Sr3Ce2HfP6 in C2/m by r2SCAN+rVV10 → Bader partial charge averaged over Sr sites 1.42 e, Bader partial charge averaged over Ce sites 1.71 e, Bader partial charge averaged over Hf sites 1.98 e, Bader partial charge averaged over P sites -1.61 e
monoclinic LaZn9Ga3 intermetallic in No. 12 by r2SCAN meta-GGA → Bader partial charge averaged over La sites 1.37 e, Bader partial charge averaged over Zn sites -0.06 e, Bader partial charge averaged over Ga sites -0.27 e
monoclinic ordered La3SbTe0.5S1.5 in No. 12 by r2SCAN+rVV10 → Bader partial charge averaged over La sites 1.56 e, Bader partial charge averaged over Sb sites -1.65 e, Bader partial charge averaged over Te sites -1.37 e, Bader partial charge averaged over S sites -1.56 e
monoclinic Pu2Cl3F2 in No. 12 by r2SCAN+U → Bader partial charge averaged over Pu sites 1.94 e, Bader partial charge averaged over Cl sites -0.76 e, Bader partial charge averaged over F sites -0.80 e